Calculated properties

tetragonal silicon disulfide in I-42d, #122
functional: PET-OMAD-S (machine-learned potential)
unit cell volume (Z = 4): 261.2 Å³

orthorhombic Pt4In3Ga in Fmmm, #69
functional: PET-OMAD-S (machine-learned potential)
remark: doubtful: it relaxed to a cell whose proportions differ from the given one's by over 8%
unit cell volume: 538.5 Å³
number of formula units Z: 4

trigonal TaMoSe2Te2 in P3m1, #156
functional: PBE+D3(BJ)
unit cell volume (Z = 1): 136.6 Å³

Cu2GeSb2 in I-42d
functional: PET-OMat-S (machine-learned potential)
unit cell volume (20 atoms): 474.4 Å³
volume per atom: 23.72 Å³

Heusler MnFe2Si
functional: GGA-PBEsol
unit cell volume (16 atoms): 168.3 Å³

low cristobalite (silica)
functional: GGA-PBEsol
unit cell volume: 177.6 Å³
number of atoms in the cell: 12
volume per atom: 14.80 Å³

monoclinic Sc2GeTe4 in C2/m, #12
functional: HSE06 hybrid DFT
unit cell volume (Z = 2): 418.5 Å³
volume per atom: 29.89 Å³

NiGa in Cmcm
functional: HSE06 hybrid DFT
unit cell volume (8 atoms): 100.7 Å³

tetragonal Pt5Cu4 in I4/mmm, #139
functional: r2SCAN meta-GGA
remark: doubtful: two programs disagree under PBEsol
unit cell volume (Z = 2): 248.1 Å³

Cs2Au in I4/mmm
functional: r2SCAN+rVV10
unit cell volume (Z = 2): 337.8 Å³
volume per atom: 56.30 Å³

SnGe in P63/mmc
functional: PET-OMAD-S (machine-learned potential)
unit cell volume: 94.33 Å³
number of formula units Z: 2

ScNiPdIn in F-43m
functional: r2SCAN meta-GGA
unit cell volume: 261.3 Å³
number of formula units Z: 4